Crystal	Symmetry	Method	Result
Al₃BSbAs₃	Amm2	DFT-r2SCAN	unit cell volume (Z = 2) 350.0 Å³
VTlF₆	R-3	DFT-r2SCAN	volume of the unit cell (hexagonal axes) 381.2 Å³; number of atoms in the cell 24; volume per atom 15.89 Å³